Within DFT-r2SCAN, Bi<sub>2</sub>CuScS<sub>5</sub> (Cmc2<sub>1</sub>) is found to have a m*<sub>h</sub>,a of 0.47 m0 and a c-axis hole mass m<sub>h</sub>,c of 1.7 m0.